[r²SCAN+rVV10] tetragonal potassium bromoplatinate (K2PtBr6) (I4/m, tetragonal): cell volume = 530.3 Å³, number of atoms in the cell = 18
[HSE] monoclinic KBiSTe (P21/m, monoclinic): cell volume (Z = 2) = 255.9 Å³
[PBEsol+U] tetragonal Ti4Ni4In2SbAs (I-4, tetragonal): cell volume = 378.4 Å³, number of formula units Z = 2, volume per atom = 15.77 Å³
[r²SCAN] tetragonal V2CuSn (P4/mmm, tetragonal): cell volume = 122.5 Å³, number of formula units Z = 2
[r²SCAN] tetragonal WTc (P42/mmc, tetragonal): cell volume = 122.1 Å³, number of atoms in the cell = 8
[r²SCAN+rVV10] monoclinic Tl4(I2)(IO3)2I2 (C2/m, monoclinic): cell volume = 862.1 Å³, number of atoms in the cell = 32
[GGA-PBE] WVN (P4/nmm): cell volume = 67.44 Å³, number of atoms in the cell = 6, volume per atom = 11.24 Å³
[PET-OMAD-S (machine-learned potential)] trigonal ordered In0.625Al0.375P0.625As0.375 (P3m1, trigonal): cell volume (16 atoms) = 391.0 Å³
[GGA-PBE] cubic ordered Mg0.25Zn0.75Se (Pm-3m, cubic): cell volume (8 atoms) = 158.1 Å³
[r²SCAN] orthorhombic Hf2BN (Cmcm, orthorhombic): cell volume (16 atoms) = 196.3 Å³
[r²SCAN] orthorhombic CaCu2In5 (Immm, orthorhombic): cell volume (Z = 2) = 356.5 Å³, volume per atom = 22.28 Å³
[SevenNet-l3i5 (machine-learned potential)] orthorhombic CoCu3 (Pmmm, orthorhombic): cell volume = 46.39 Å³, number of formula units Z = 1
[MACE-MPA-0 (machine-learned potential)] AuAg3In2 (P-6m2): cell volume (Z = 1) = 118.7 Å³
[r²SCAN+D3(BJ)] monoclinic HfTeHI (Cm, monoclinic): cell volume (8 atoms) = 181.2 Å³
[PBE+D3(BJ)] monoclinic ordered TaWS2.5Te1.5 (Cm, monoclinic): cell volume = 489.2 Å³, number of atoms in the cell = 24, volume per atom = 20.39 Å³
[SevenNet-0+D3(BJ) (machine-learned potential)] monoclinic Au2CdSiSe2Te2 (C2, monoclinic): cell volume (Z = 2) = 414.5 Å³, volume per atom = 25.91 Å³